Calculated properties

We ran r2SCAN+rVV10 shifted to the HSE06 gap on C$_7$H$_9$FN$_2$O$_2$ in P$\bar{1}$, no. 2 and found that its refractive index at 589 nm (at 43° from a) is 1.49, its refractive index at 589 nm (at 47° from a) is 1.75 and its refractive index at 589 nm (at 27° from b) is 1.89.